First-principles data

Task: estimate the r2SCAN with HSE06 band edges result for Cl on the O site (Cl_O) in NbO5As [P4/n] (multiplicity 2, Wyckoff letter c, fractional position 0.25, 0.25, 0.73) (remark: further charges may be stable).
Answer: trap level E_t − E_v (+/0) 4.01 eV and trap depth E_c − E_t (+/0) 0.82 eV

Q: What does r2SCAN give for TaTiCaNaO6 [Pc]?
A: The modulus of rigidity (G) is 95 GPa and the modulus of elasticity is 237 GPa.

Q: What does r2SCAN+U+rVV10 give for Cr3O8 [C2/m]?
A: The C44 is 29.9 GPa, the C55 is 33.6 GPa, the C66 is 34.2 GPa, the C15 is 5.4 GPa, the C25 is -8.1 GPa and the C35 is 6.6 GPa.

Task: estimate the r2SCAN result for Li2NaSb [Fm-3m].
Answer: C11 54.0 GPa, C12 19.4 GPa and C44 33.0 GPa